| Formula | Space group | Method | Result |
|---|---|---|---|
| tetragonal AgF2 | I4/mcm | r2SCAN+SOC | unit-cell volume (Z = 8) 331.2 Å³ |
| Li2BaCaBi2 | P-3m1 | vdW-DF3-opt2 | unit-cell volume 172.9 Å³; number of formula units Z 1 |
| rhombohedral RuNiF6 | R-3 | PBEsol | unit-cell volume (hexagonal axes, 24 atoms) 288.4 Å³; volume per atom 12.01 Å³ |
| Ti3C2Se | P63/mmc | r2SCAN | unit-cell volume (12 atoms) 147.4 Å³ |
| zinc-blende CdSe | F-43m | PBEsol | unit-cell volume (8 atoms) 225.9 Å³; volume per atom 28.24 Å³ |
| rhombohedral LiFe2RuO6 | R3 | r2SCAN+rVV10 | unit-cell volume (hexagonal axes, 30 atoms) 299.1 Å³ |
| hexagonal CaY2Au6 | P6/mmm | r2SCAN | unit-cell volume 197.3 Å³; number of formula units Z 1 |
| Ga2BN3 | R3 | PET-MAD-S 1.6 (machine-learned potential) | unit-cell volume (hexagonal axes, 36 atoms) 336.5 Å³ |
| tetragonal Rb2HgO2 | I4/mmm | PBEsol | unit-cell volume 239.5 Å³; number of formula units Z 2 |
| orthorhombic Cd6S5Se | C222 | r2SCAN+D3(BJ)-ATM | unit-cell volume 615.0 Å³; number of formula units Z 2 |
| LaNi2Al3 | P6/mmm | PET-OMAD-S (machine-learned potential) | unit-cell volume 99.19 Å³; number of atoms in the cell 6; volume per atom 16.53 Å³ |
| triclinic KNaBaSnO4 | P-1 | PBE+D3(BJ) | unit-cell volume 266.5 Å³; number of atoms in the cell 16 |
| orthorhombic BaSn6 | Cmcm | r2SCAN | unit-cell volume (Z = 4) 959.1 Å³ |
| monoclinic MgZn3SSe3 | Cm | r2SCAN | unit-cell volume (16 atoms) 363.7 Å³ |
| orthorhombic B3N2P | C222 | r2SCAN | unit-cell volume (24 atoms) 186.0 Å³ |
| trigonal CsKLi2Te2 | P-3m1 | PET-OMAD-S (machine-learned potential) | unit-cell volume (6 atoms) 192.5 Å³ |
| Pb2Zn2S3Se | P3m1 | PBEsol | unit-cell volume 209.3 Å³; number of atoms in the cell 8 |
| rhombohedral Na3Tl3SnI8 | R-3m | r2SCAN+rVV10 | unit-cell volume (hexagonal axes) 1765 Å³; number of formula units Z 3; volume per atom 39.23 Å³ |
| triclinic Ba3NbO6 | P1 | r2SCAN | unit-cell volume 175.0 Å³; number of formula units Z 1; volume per atom 17.50 Å³ |
| tetragonal Li3RuO4 | P4122 | r2SCAN | unit-cell volume (32 atoms) 283.5 Å³ |
| Bi2Ge2S7 | C2/m | WC | unit-cell volume (22 atoms) 565.2 Å³ |
| monoclinic Rb3Cu3W2S7 | P21 | r2SCAN | unit-cell volume (30 atoms) 835.8 Å³ |
| tetragonal V5B2Si | I4/mcm | PBEsol | unit-cell volume (32 atoms) 349.1 Å³ |
| tetragonal Sr2MgWO6 | I4/m | r2SCAN+U | unit-cell volume (20 atoms) 247.6 Å³; volume per atom 12.38 Å³ |
| MgSc2ZrO6 | R3 | LDA | unit-cell volume (hexagonal axes) 337.8 Å³; number of atoms in the cell 30; volume per atom 11.26 Å³ |
| Zn2PbSeS3 | Cm | SCAN+rVV10 | unit-cell volume (Z = 2) 325.0 Å³ |
| monoclinic NbWSi4 | C2/m | SevenNet-l3i5 (machine-learned potential) | unit-cell volume 171.4 Å³; number of formula units Z 2; volume per atom 14.29 Å³ |
| monoclinic Hg2Ge2As3P | C2 | PBEsol | unit-cell volume 391.9 Å³; number of atoms in the cell 16; volume per atom 24.49 Å³ |
| cubic V12CdHgGe2 | Fm-3 | PBEsol | unit-cell volume (64 atoms) 887.1 Å³; volume per atom 13.86 Å³ |
| Ti7CuC6N2 | Fm-3m | r2SCAN | unit-cell volume 634.9 Å³; number of formula units Z 4 |
| trigonal HfTiSbSe6 | P312 | r2SCAN+rVV10 | unit-cell volume 222.3 Å³; number of formula units Z 1; volume per atom 24.70 Å³ |
| tetragonal V2GaAl5 | P4/mmm | r2SCAN | unit-cell volume 115.4 Å³; number of formula units Z 1 |